{"formula": "Cl3 Cr3 I4 Se1", "sg": "P3m1, No. 156", "xc": "r²SCAN+U+rVV10", "Curie temperature [K]": 81, "mean-field transition temperature TMF [K]": 231, "Weiss constant θ [K]": 231, "magnon band width [meV]": 60}
{"formula": "Mg6 Pd1 Pt1", "sg": "R-3m, No. 166", "xc": "r2SCAN", "K0 [GPa]": 75}
{"formula": "Al1 Co1 Ga1", "sg": "P42/mmc, No. 131", "case": "+1% uniaxial strain along [001]", "xc": "r2SCAN", "density of states within about 0.2 eV of the Fermi energy [states/eV per atom]": 0.468, "strain energy [meV per atom]": 1.350, "axial stress under uniaxial loading (tensile positive) [GPa]": 2.958}
{"formula": "Cu2 O5 S2 Sc2 Sr3", "sg": "I4/mmm, No. 139", "xc": "r2SCAN", "3p orbital population per S atom (occupied states)": 5.1, "barycentre of the filled part of the S 3p band referenced to the valence band edge Ev [eV]": -3.73}
{"formula": "Fe2 Ge2 U1", "sg": "I4/mmm, No. 139", "xc": "r2SCAN", "volume per atom [Å^3/atom]": 17.0}
{"formula": "O6 Pb2 Sn1 Ti1", "sg": "P4/mmm, No. 123", "xc": "MACE-MPA-0 (machine-learned potential)", "lowest ω_opt(Γ) (< 0 if imaginary) [1/cm]": -166.2}
{"formula": "Zr6NbAu5", "sg": "Cmmm", "xc": "r2SCAN", "4d orbital population per Zr atom (occupied states)": 3.1, "Zr 4d-band center vs. EF (occupied states) [eV]": -2.14, "4d orbital population per Nb atom (occupied states)": 4.6, "Nb 4d-band center vs. EF (occupied states) [eV]": -1.24, "5d orbital population per Au atom (occupied states)": 9.5, "Au 5d-band center vs. EF (occupied states) [eV]": -5.33}
{"formula": "MnCrF5", "sg": "C2/c", "xc": "HSEsol", "largest atomic spin magnetic moment [μ_B]": 4.651}